Formula; Symmetry; Theory; Remark; Result; experimental value
Y3Cu3Al; C2/m; r2SCAN; -; "energy above the ground-state hull 50 meV atom⁻¹; cohesive energy per atom 4.24 eV atom⁻¹; crystal density 5.50 g/cm3"; -
KLiPaS3; Cmcm; r2SCAN; -; "energy above the ground-state hull 0.0 meV atom⁻¹; cohesive energy per atom 4.73 eV atom⁻¹; crystal density 4.11 g/cm3; formation energy E_f calculated with spin–orbit coupling (SOC) -1.781 eV atom⁻¹"; -
Ba2CeHgSe5; Cmc21; r2SCAN+rVV10; -; "energy above the ground-state hull 0.0 meV atom⁻¹; cohesive energy per atom 4.34 eV atom⁻¹; crystal density 6.25 g/cm3; formation energy E_f calculated with spin–orbit coupling (SOC) -1.790 eV atom⁻¹"; -
CdVBr4; C2/m; r2SCAN+U+rVV10; -; "energy above the ground-state hull 5 meV atom⁻¹; crystal density 4.89 g/cm3"; -
K2Pb(SeO3)2; R-3m; r2SCAN; -; "energy above the ground-state hull 19 meV atom⁻¹; cohesive energy per atom 3.78 eV atom⁻¹; crystal density 4.53 g/cm3; formation energy E_f calculated with spin–orbit coupling (SOC) -1.333 eV atom⁻¹"; -
Ra2CrNbO6; Fm-3m; r2SCAN+U; -; "energy above the ground-state hull 26 meV atom⁻¹; crystal density 8.44 g/cm3; formation energy E_f calculated with spin–orbit coupling (SOC) -2.983 eV atom⁻¹"; -
Rb3Ag3MgCl8; R-3m; r2SCAN+rVV10; -; "energy above the ground-state hull 69 meV atom⁻¹; cohesive energy per atom 3.21 eV atom⁻¹; crystal density 3.58 g/cm3"; -
CuPtGaO4; Imma; r2SCAN; -; "energy above the ground-state hull 76 meV atom⁻¹; cohesive energy per atom 4.50 eV atom⁻¹; crystal density 8.43 g/cm3; formation energy E_f calculated with spin–orbit coupling (SOC) -1.118 eV atom⁻¹"; -
Ba2PaPuO6; P21/c; r2SCAN; -; "energy above the ground-state hull 0.0 meV atom⁻¹; cohesive energy per atom 6.58 eV atom⁻¹; crystal density 8.08 g/cm3; formation energy E_f calculated with spin–orbit coupling (SOC) -3.514 eV atom⁻¹"; Ba2PaPuO6 (cubic, Fm-3m): density 8.34 g/cm³
CuFe(NO)(CN)5; I4mm; r2SCAN; -; "energy above the ground-state hull 553 meV atom⁻¹; cohesive energy per atom 5.25 eV atom⁻¹; crystal density 1.69 g/cm3"; -
Cd4Al6O12Se; I-43m; r2SCAN; -; "energy above the ground-state hull 0.0 meV atom⁻¹; cohesive energy per atom 5.28 eV atom⁻¹; crystal density 4.16 g/cm3"; -
K4PaPu3O12; Im-3m; r2SCAN+U; -; "energy above the ground-state hull 21 meV atom⁻¹; crystal density 6.91 g/cm3"; -
AcPtI; P-3m1; r2SCAN+rVV10; -; "energy above the ground-state hull 11 meV atom⁻¹; cohesive energy per atom 5.25 eV atom⁻¹; crystal density 8.73 g/cm3; formation energy E_f calculated with spin–orbit coupling (SOC) -1.418 eV atom⁻¹"; -
Ba2AsS3Cl; Pnma; r2SCAN+rVV10; -; "energy above the ground-state hull 0.0 meV atom⁻¹; cohesive energy per atom 4.44 eV atom⁻¹; crystal density 4.11 g/cm3"; -
Na2Sc2MoO6; C2/m; r2SCAN+U; -; "energy above the ground-state hull 69 meV atom⁻¹; crystal density 3.91 g/cm3"; -
TlGa3I4; Cmmm; r2SCAN+rVV10; -; "energy above the ground-state hull 126 meV atom⁻¹; cohesive energy per atom 2.53 eV atom⁻¹; crystal density 5.27 g/cm3; formation energy E_f calculated with spin–orbit coupling (SOC) -0.342 eV atom⁻¹"; -
FeHf(SO4)3; Cc; r2SCAN+U; -; "energy above the ground-state hull 0.0 meV atom⁻¹; crystal density 3.47 g/cm3; formation energy E_f calculated with spin–orbit coupling (SOC) -1.986 eV atom⁻¹"; -
Ba2Ca(HPO4)2(H2PO4)2; P21/c; r2SCAN; -; "energy above the ground-state hull 0.0 meV atom⁻¹; cohesive energy per atom 5.07 eV atom⁻¹; crystal density 3.41 g/cm3"; -
KV4O8; C2/m; r2SCAN+U; -; "energy above the ground-state hull 2 meV atom⁻¹; crystal density 4.22 g/cm3"; -
Na3(NH)(NH2); Pm; r2SCAN; -; "energy above the ground-state hull 15 meV atom⁻¹; cohesive energy per atom 2.79 eV atom⁻¹; crystal density 1.67 g/cm3"; -
Pr3Fe5O12; Ia-3d; r2SCAN+U; 4f levels left out; "energy above the ground-state hull 9 meV atom⁻¹; crystal density 5.80 g/cm3; total mag. moment w/o 4f contribution 5 μB per formula unit"; -
Cs3Mn3V4O16; P-1; r2SCAN+U; -; "energy above the ground-state hull 0.0 meV atom⁻¹; crystal density 3.89 g/cm3"; -
VRhAs; Pnma; r2SCAN; -; "energy above the ground-state hull 0.0 meV atom⁻¹; cohesive energy per atom 4.95 eV atom⁻¹; crystal density 8.62 g/cm3"; -
InAl2CrS6; C2/c; r2SCAN; -; "energy above the ground-state hull 45 meV atom⁻¹; cohesive energy per atom 4.13 eV atom⁻¹; crystal density 3.40 g/cm3"; -
K2CeBiSe4; P2/m; r2SCAN+rVV10; -; "energy above the ground-state hull 1 meV atom⁻¹; cohesive energy per atom 3.92 eV atom⁻¹; crystal density 5.05 g/cm3"; -
Rb3La2YO6; C2/m; r2SCAN; -; "energy above the ground-state hull 8 meV atom⁻¹; cohesive energy per atom 5.47 eV atom⁻¹; crystal density 5.28 g/cm3"; -
CsMgSbS3; P21/m; r2SCAN+rVV10; -; "energy above the ground-state hull 83 meV atom⁻¹; cohesive energy per atom 3.52 eV atom⁻¹; crystal density 3.35 g/cm3; formation energy E_f calculated with spin–orbit coupling (SOC) -1.076 eV atom⁻¹"; -
C22H24CuN14O6; P-1; r2SCAN+rVV10; -; "energy above the ground-state hull 224 meV atom⁻¹; cohesive energy per atom 4.88 eV atom⁻¹; crystal density 1.69 g/cm3"; -
Ba3P14; P21/c; r2SCAN; -; "energy above the ground-state hull 0.0 meV atom⁻¹; cohesive energy per atom 3.78 eV atom⁻¹; crystal density 3.18 g/cm3"; -
KMgP3O9; P-6c2; r2SCAN; -; "energy above the ground-state hull 6 meV atom⁻¹; cohesive energy per atom 5.29 eV atom⁻¹; crystal density 2.67 g/cm3"; -
Fr3UBr6; P21/c; r2SCAN+U; -; "energy above the ground-state hull 0.0 meV atom⁻¹; crystal density 4.78 g/cm3"; -
FeTa2O6; P2; r2SCAN+U; -; "energy above the ground-state hull 7 meV atom⁻¹; crystal density 8.13 g/cm3; formation energy E_f calculated with spin–orbit coupling (SOC) -2.857 eV atom⁻¹"; FeTa2O6 (tapiolite, P42/mnm): density 8.17 g/cm³ (single crystal, X-ray cell dimensions)